Calculated properties

Q: What does DFT-HSE06 give for a Cu antisite on the Ga site (Cu_Ga) in ordered CuGaSe0.5S1.5 (C2, #5)?
A: The E(2−/−) - E_VBM is 0.95 eV and the E_CBM - E(2−/−) is 0.98 eV.

Q: What does r²SCAN with HSE06 band edges give for a Ca interstitial (Ca_i) in Ca11Al14O32 (C2, #5) (remark: further charges may be stable; Its formation energy is below zero at every Fermi level, so either the crystal takes up this defect in bulk, or a competing phase that would limit it isn't listed)?
A: The E(+/2+) - E_VBM is 4.27 eV, the E_CBM - E(+/2+) is 0.63 eV, the E(0/+) - E_VBM is 4.79 eV and the E_CBM - E(0/+) is 0.11 eV.